Simulation summary

compound	space group	method	lowest optical-branch frequency at the BZ center (negative for an imaginary mode) [cm^-1]	orientation-averaged linear thermal expansion coefficient αL(300 K) [×10⁻⁶ K⁻¹]	mode-averaged Grüneisen parameter at T = 300 K	Cp (300 K) [J/(mol K)]	298.15 K entropy [J/(mol K)]	expt.
FeB-type TiSi	Pnma	PET-OMAD-S (machine-learned potential)	171.5	8.441	1.515	42.64	41.02	linear thermal expansion coefficient = 8.8 10⁻⁶/K (293 to 643 K), heat capacity = 45.4 J/(mol K) (298 K), standard entropy = 49 J/(mol K) (orthorhombic, 298 K)